Computed values

According to PBEsol, B<sub>4</sub>Cr<sub>3</sub> in No. 71 has a conventional cell volume (14 atoms) of 109.2 Å³ and a volume per atom of 7.800 Å³.